Simulation summary

tetragonal Mg₂Rh₅AlB₂ [No. 127] by r²SCAN → absorption of a small sphere in water (400 to 700 nm) 19 μm²/μm³, absorption of a small sphere in water (700 to 1350 nm) 7.2 μm²/μm³
rhombohedral Pd₂AgGe₄ [No. 166] by r²SCAN → absorption of a small sphere in water (400 to 700 nm) 15 μm²/μm³, absorption of a small sphere in water (700 to 1350 nm) 3.3 μm²/μm³
tetragonal Sc₂Ru₅AlSi₂ [No. 127] by r²SCAN → absorption of a small sphere in water (400 to 700 nm) 11 μm²/μm³, absorption of a small sphere in water (700 to 1350 nm) 7.7 μm²/μm³
tetragonal SrMgAgSi₂ [No. 119] by r²SCAN → absorption of a small sphere in water (400 to 700 nm) 14 μm²/μm³, absorption of a small sphere in water (700 to 1350 nm) 9.7 μm²/μm³
orthorhombic Nb₆ZnSn [No. 65] by r²SCAN → absorption of a small sphere in water (400 to 700 nm) 11 μm²/μm³, absorption of a small sphere in water (700 to 1350 nm) 3.5 μm²/μm³
triclinic TiPd₄Cu₅ [No. 2] by r²SCAN → absorption of a small sphere in water (400 to 700 nm) 13 μm²/μm³, absorption of a small sphere in water (700 to 1350 nm) 3.6 μm²/μm³
monoclinic Cu₇Ag [No. 12] by r²SCAN → absorption of a small sphere in water (400 to 700 nm) 28 μm²/μm³, absorption of a small sphere in water (700 to 1350 nm) 1.1 μm²/μm³
tetragonal Nb₅S₂ [No. 139] by r2SCAN+rVV10 → absorption of a small sphere in water (400 to 700 nm) 14 μm²/μm³, absorption of a small sphere in water (700 to 1350 nm) 4.1 μm²/μm³
orthorhombic CaNi₅Ga₇ [No. 44] by r²SCAN → absorption of a small sphere in water (400 to 700 nm) 16 μm²/μm³, absorption of a small sphere in water (700 to 1350 nm) 4.6 μm²/μm³
monoclinic Sr₃Ir₂C [No. 15] by r²SCAN → absorption of a small sphere in water (400 to 700 nm) 16 μm²/μm³, absorption of a small sphere in water (700 to 1350 nm) 6.8 μm²/μm³
Sr2GaBi5 [I4mm] by r2SCAN+rVV10 → absorption of a small sphere in water (400 to 700 nm) 15 μm²/μm³, absorption of a small sphere in water (700 to 1350 nm) 3.4 μm²/μm³
tetragonal Sc₄Pd₅Al [No. 123] by r²SCAN → absorption of a small sphere in water (400 to 700 nm) 30 μm²/μm³, absorption of a small sphere in water (700 to 1350 nm) 6.6 μm²/μm³